Calculated properties

WC gives AlGa2N2P in Imm2, orthorhombic a unit cell volume of 167.9 Å³ and a number of atoms in the cell of 12. DFT-PBE predicts that Fe3Si (triiron silicide) in Pm-3m, cubic has a unit cell volume (4 atoms) of 45.56 Å³. rVV10 predicts that C4H8Cl2N8Zn in P21/c has a unit cell volume (92 atoms) of 1066 Å³. DFT-r2SCAN predicts that InO3Sb in R-3, rhombohedral has a unit cell volume (hexagonal axes, Z = 6) of 532.5 Å³. DFT-PBEsol predicts that Ga3AlAs2Sb2 in Cm has a unit cell volume (16 atoms) of 409.7 Å³. BLYP predicts that LiNbRhTl in F-43m, cubic has a unit cell volume of 274.6 Å³ and a number of formula units Z of 4. DFT-PBEsol predicts that Ni2O4Zn in I41/a, tetragonal has a unit cell volume of 271.0 Å³ and a number of atoms in the cell of 28. DFT (LDA) gives LaNaPbSeTe2 in Cmcm, orthorhombic a unit cell volume of 706.1 Å³ and a number of formula units Z of 4. PET-OMat-S (machine-learned potential) predicts that HfP4Zr3 in P-3m1, trigonal has a unit cell volume of 296.8 Å³, a number of formula units Z of 2 and a volume per atom of 18.55 Å³. r2SCAN+rVV10 gives Hf5Sb3 in Pnma, orthorhombic a unit cell volume of 693.1 Å³ and a number of formula units Z of 4. MACE-MPA-0 (machine-learned potential) predicts that Ga12Mn in Im-3, cubic has a unit cell volume of 457.1 Å³ and a number of atoms in the cell of 26. DFT-r2SCAN predicts that Ag2GaInMg4S8 in Amm2, orthorhombic has a unit cell volume of 728.5 Å³ and a number of formula units Z of 2. SevenNet-0 (machine-learned potential) predicts that zinc-blende CuCl in F-43m has a unit cell volume (Z = 4) of 158.6 Å³. DFT-r2SCAN gives Ba2O6ScTa in P4/mmm, tetragonal a unit cell volume of 140.1 Å³, a number of formula units Z of 1 and a volume per atom of 14.01 Å³. DFT-r2SCAN predicts that Al2Te5 in I4/m has a unit cell volume (Z = 2) of 464.6 Å³. SOGGA gives GaGeSc in Cmcm, orthorhombic a unit cell volume (Z = 4) of 209.9 Å³. r2SCAN+rVV10 predicts that LiSb2Y in P4/nmm, tetragonal has a unit cell volume (8 atoms) of 193.4 Å³ and a volume per atom of 24.17 Å³. DFT-PBEsol gives D022 tantalum trialuminide in I4/mmm, tetragonal a unit cell volume (8 atoms) of 124.6 Å³. HISS gives MoNb3Ru2 in Cmmm, orthorhombic a unit cell volume (12 atoms) of 188.9 Å³. r2SCAN+U gives LiNi2MnO6 in C2 a unit cell volume of 204.0 Å³ and a number of atoms in the cell of 20. SevenNet-0 (machine-learned potential) gives NbOSe in Cmmm, orthorhombic a unit cell volume (12 atoms) of 202.2 Å³ and a volume per atom of 16.85 Å³. DFT-r2SCAN predicts that Ni3Ag2Ga in Cmmm has a unit cell volume (Z = 2) of 158.0 Å³. DFT-PBE gives BCOs in P63mc, hexagonal a unit cell volume of 52.90 Å³ and a number of atoms in the cell of 6. r2SCAN+rVV10 predicts that C9H19ClN2O2S2Si in Pc, monoclinic has a unit cell volume of 712.1 Å³ and a number of formula units Z of 2. Stillinger-Weber (force field) predicts that ordered CdSe0.25S0.75 in Amm2, orthorhombic has a unit cell volume (16 atoms) of 446.7 Å³ and a volume per atom of 27.92 Å³. DFT-PBEsol gives Ru2TaTi in P4/mmm, tetragonal a unit cell volume of 59.15 Å³, a number of atoms in the cell of 4 and a volume per atom of 14.79 Å³. mBEEF predicts that AsAuCa in P-62m, hexagonal has a unit cell volume of 188.7 Å³ and a number of atoms in the cell of 9. DFT-PBE predicts that HfO9Pb3Ti2 in Cmmm, orthorhombic has a unit cell volume of 392.8 Å³ and a number of formula units Z of 2. DFT-PBEsol predicts that TaAs in I41md has a unit cell volume of 136.7 Å³, a number of atoms in the cell of 8 and a volume per atom of 17.08 Å³. PBE+D4 predicts that CLi4OTe6 in P-62m, hexagonal has a unit cell volume of 270.4 Å³ and a number of atoms in the cell of 12. rev-vdW-DF2 gives Nb3Se2 in Fmmm, orthorhombic a unit cell volume of 387.5 Å³, a number of formula units Z of 4 and a volume per atom of 19.37 Å³. PET-MAD-S 1.6 (machine-learned potential) gives N6Nb4TaZr in Cm, monoclinic a unit cell volume of 267.6 Å³, a number of formula units Z of 2 and a volume per atom of 11.15 Å³.